Simulation summary

Q: What does r2SCAN+rVV10 give for Cs2InI5 (I4mm)?
A: The V/N is 49.7 Å3/atom.

Task: estimate the DFT-LDA result for HgPb3S4 (P-43m).
Answer: V/N 32.0 Å3/atom